Computed values

According to r²SCAN, Ho2SbO2 [I4/mmm] has a permittivity at 633 nm (ε1) of 0.16 and a permittivity at 633 nm (ε2) of 0.40.
At the r²SCAN level, TmRh2Si2 [I4/mmm] shows a permittivity at 633 nm (ε1) of -3.0 and a permittivity at 633 nm (ε2) of 18.
According to r²SCAN, CaAgGa2Al2 [P-3m1] has a permittivity at 633 nm (ε1) of 2.2 and a permittivity at 633 nm (ε2) of 29.
At the r2SCAN+rVV10 level, AgBi2Se4 [C2/m] shows a permittivity at 633 nm (ε1) of 12 and a permittivity at 633 nm (ε2) of 6.6.